Computed values

With r2SCAN+rVV10, we obtain for RbMgP (P4/nmm) a Rb-projected ⟨ωph⟩ of 79 cm⁻¹, a Mg-projected ⟨ωph⟩ of 244 cm⁻¹ and a P-projected ⟨ωph⟩ of 223 cm⁻¹.
Calculations on zircon-type O4SiZr with r²SCAN yield a Zr-projected ⟨ωph⟩ of 237 cm⁻¹, a Si-projected ⟨ωph⟩ of 599 cm⁻¹ and an O-projected ⟨ωph⟩ of 507 cm⁻¹.
With r2SCAN+rVV10, we obtain for CdInPS (R3m, rhombohedral) a Cd-projected ⟨ωph⟩ of 97 cm⁻¹, an In-projected ⟨ωph⟩ of 123 cm⁻¹, a P-projected ⟨ωph⟩ of 295 cm⁻¹ and a S-projected ⟨ωph⟩ of 246 cm⁻¹.
With r2SCAN+rVV10, we obtain for matlockite-type BaIF (P4/nmm) a Ba-projected ⟨ωph⟩ of 94 cm⁻¹, an I-projected ⟨ωph⟩ of 74 cm⁻¹ and a F-projected ⟨ωph⟩ of 213 cm⁻¹.
With r²SCAN, we obtain for MnSe3Zr (C2/m, monoclinic) a Mn-projected ⟨ωph⟩ of 118 cm⁻¹, a Zr-projected ⟨ωph⟩ of 135 cm⁻¹ and a Se-projected ⟨ωph⟩ of 134 cm⁻¹.
With r²SCAN, we obtain for Cs8O19Ta6 (I4/m, tetragonal) a Cs-projected ⟨ωph⟩ of 61 cm⁻¹, a Ta-projected ⟨ωph⟩ of 179 cm⁻¹ and an O-projected ⟨ωph⟩ of 437 cm⁻¹.
Calculations on AgAu2F12 (P-1) with r2SCAN+rVV10 yield an Ag-projected ⟨ωph⟩ of 146 cm⁻¹, an Au-projected ⟨ωph⟩ of 191 cm⁻¹ and a F-projected ⟨ωph⟩ of 321 cm⁻¹.
With r2SCAN+rVV10, we obtain for Cs2Po (Fm-3m, cubic) a Cs-projected ⟨ωph⟩ of 48 cm⁻¹ and a Po-projected ⟨ωph⟩ of 48 cm⁻¹.
Calculations on Se2Zr (P6_3mc, hexagonal) with r2SCAN+rVV10 yield a Zr-projected ⟨ωph⟩ of 146 cm⁻¹ and a Se-projected ⟨ωph⟩ of 148 cm⁻¹.
With r²SCAN, we obtain for 2-MnP4 a Mn-projected ⟨ωph⟩ of 312 cm⁻¹ and a P-projected ⟨ωph⟩ of 350 cm⁻¹.
Calculations on In3Sc3Se8Zr (R-3m, rhombohedral) with r2SCAN+rVV10 yield a phonon band centre of 131 cm⁻¹, a Debye temperature from the mean lattice vibrational frequency of 251 K, a widest phononic band gap of 0 cm⁻¹, a zero-point vibrational energy of 24.4 meV/atom and a cv at 298 K of 0.299 kJ/(kg K).
Calculations on B2FO4Sb (P3_2, trigonal) with r²SCAN yield a Sb-projected ⟨ωph⟩ of 150 cm⁻¹, a B-projected ⟨ωph⟩ of 850 cm⁻¹, an O-projected ⟨ωph⟩ of 555 cm⁻¹ and a F-projected ⟨ωph⟩ of 341 cm⁻¹.